Simulation summary

compound & space group & functional & remark & result \\
\hline
Hf$_6$V$_2$Ge & P$\bar{6}$m2, #187 & r2SCAN meta-GGA & - & conventional cell volume 539.5 Å³; number of atoms in the cell 27; volume per atom 19.98 Å³ \\
ZrGe & Fm$\bar{3}$m, #225 & DFT (PBEsol) & - & conventional cell volume 158.5 Å³; number of atoms in the cell 8 \\
Rb$_2$Zr(IO$_3$)$_6$ & R$\bar{3}$, #148 & r2SCAN meta-GGA & - & conventional cell volume (hexagonal axes) 1358 Å³; number of formula units Z 3 \\
C$_6$H$_7$ClO$_3$ & P1, #1 & r2SCAN+D3(BJ) & - & conventional cell volume (Z = 1) 156.6 Å³ \\
ZnHfO$_3$ & Pnma, #62 & r2SCAN meta-GGA & - & conventional cell volume (20 atoms) 224.3 Å³ \\
K$_2$Mg$_2$AsBi & P4mm, #99 & DFT-LDA & - & conventional cell volume 171.0 Å³; number of formula units Z 1 \\
CdZn$_3$S$_4$ & P$\bar{4}$3m, #215 & DFT (PBEsol) & - & conventional cell volume (8 atoms) 163.9 Å³ \\
SrCaCoMoO$_6$ & P4$_2$/m, #84 & DFT (PBEsol) & - & conventional cell volume 232.2 Å³; number of formula units Z 2; volume per atom 11.61 Å³ \\
CoPtRu2Al4 & P4mm & DFT (PBEsol) & - & conventional cell volume 103.9 Å³; number of formula units Z 1; volume per atom 12.98 Å³ \\
In$_4$ScAlAs$_4$N$_2$ & P3m1, #156 & r2SCAN meta-GGA & - & conventional cell volume 272.4 Å³; number of formula units Z 1 \\
CsK2UF6 & R3, no. 146 & r2SCAN+U & - & conventional cell volume (hexagonal axes) 672.3 Å³; number of formula units Z 3 \\
B2 TiRu & - & revPBE+D3 & - & conventional cell volume (Z = 1) 27.78 Å³ \\
Ba$_4$PI$_5$ & Immm, #71 & r2SCAN meta-GGA & - & conventional cell volume 935.0 Å³; number of atoms in the cell 20 \\
SnSi$_5$N$_8$ & Pm, #6 & r2SCAN meta-GGA & - & conventional cell volume 158.2 Å³; number of formula units Z 1; volume per atom 11.30 Å³ \\
BaBiSnF7 & Pca21 & r2SCAN meta-GGA & - & conventional cell volume (Z = 4) 665.6 Å³ \\
LaZnSn & P6$_3$/mmc, #194 & r2SCAN meta-GGA & - & conventional cell volume 158.3 Å³; number of formula units Z 2 \\
Fe9Ni16Ag2Hg & P4/mmm & r2SCAN meta-GGA & - & conventional cell volume 374.6 Å³; number of atoms in the cell 28; volume per atom 13.38 Å³ \\
BaCu$_3$Ga$_5$ & P6/mmm, #191 & r2SCAN meta-GGA & - & conventional cell volume (Z = 1) 180.8 Å³ \\
CsNO3 & P31 & PET-OMATPES (a learned potential that was trained on r2SCAN), at its own relaxed structure and not DFT's & - & conventional cell volume (45 atoms) 787.5 Å³ \\
AgCd$_2$GaSe$_4$ & I$\bar{4}$, #82 & DFT (PBEsol) & - & conventional cell volume (Z = 2) 418.9 Å³ \\
Ca$_6$SnO$_8$ & Fm$\bar{3}$m, #225 & r2SCAN meta-GGA & - & conventional cell volume 863.2 Å³; number of atoms in the cell 60; volume per atom 14.39 Å³ \\
Cs$_2$AuCl & P4/mmm, #123 & WC & - & conventional cell volume 138.8 Å³; number of formula units Z 1; volume per atom 34.71 Å³ \\
BaRuP & P4/nmm, #129 & r2SCAN meta-GGA & - & conventional cell volume (6 atoms) 164.7 Å³ \\
CaNiSnN$_2$ & C2/m, #12 & r2SCAN meta-GGA & - & conventional cell volume 265.6 Å³; number of atoms in the cell 20 \\
BaAg$_2$S$_2$ & P$\bar{3}$m1, #164 & DFT (PBEsol) & - & conventional cell volume (Z = 1) 114.0 Å³ \\
Cs$_2$Au$_2$I$_5$Br & Fmm2, #42 & DFT (PBEsol) & doubtful & conventional cell volume 1532 Å³; number of formula units Z 4 \\
Mn$_2$Pd$_4$InSb & R$\bar{3}$m, #166 & MACE-MPA-0 (machine-learned potential) & - & conventional cell volume (hexagonal axes) 400.8 Å³; number of formula units Z 3; volume per atom 16.70 Å³ \\
Ag$_3$Zn$_6$Al & P2$_1$/m, #11 & r2SCAN meta-GGA & - & conventional cell volume (20 atoms) 302.6 Å³; volume per atom 15.13 Å³ \\
Au$_4$Al$_5$Sn$_3$ & P$\bar{4}$2m, #111 & PET-OMat-S (machine-learned potential) & - & conventional cell volume 252.5 Å³; number of formula units Z 1; volume per atom 21.04 Å³ \\
Co2PtSi6 & P-3m1 & MACE-MPA-0 (machine-learned potential) & - & conventional cell volume (Z = 1) 126.5 Å³; volume per atom 14.06 Å³ \\
Li$_3$VO$_4$ & I$\bar{4}$3m, #217 & r2SCAN meta-GGA & - & conventional cell volume 533.4 Å³; number of formula units Z 8; volume per atom 8.335 Å³ \\
Sn2AsP & Amm2 & DFT (PBEsol) & - & conventional cell volume 552.4 Å³; number of formula units Z 6 \\